First-principles data

Task: estimate the PBEsol+DMFT at 600 K result for SrMnN₂ [#14].
Answer: magnetic-ion PDOS normalized to the total DOS at the poorer DMFT gap edge (0 when the gap is absent or determined by a wide band) 0.00 % and site-averaged persistent magnetic moment μ_Mn in DMFT 1.33 Bohr magnetons

Task: estimate the r2SCAN+DMFT at 600 K with a fixed double counting result for VFeCo₄Ga₂ [#166].
Answer: magnetic-ion PDOS normalized to the total DOS at the poorer DMFT gap edge (0 when the gap is absent or determined by a wide band) 0.00 %

Task: estimate the PBEsol+DMFT at 600 K with J = 0.2 eV and a fixed double counting result for Zr₂VN₃ [#71] (j: 0.2, double counting: fixed, bands: pbesol, kelvin: 600).
Answer: magnetic-ion PDOS normalized to the total DOS at the poorer DMFT gap edge (0 when the gap is absent or determined by a wide band) 0.00 %

Q: What does PBEsol+DMFT at 600 K give for KSr₂RuNb₂O₉ [#10] (double counting: following, bands: pbesol, kelvin: 600)?
A: The magnetic-ion PDOS normalized to the total DOS at the poorer DMFT gap edge (0 when the gap is absent or determined by a wide band) is 0.00 %.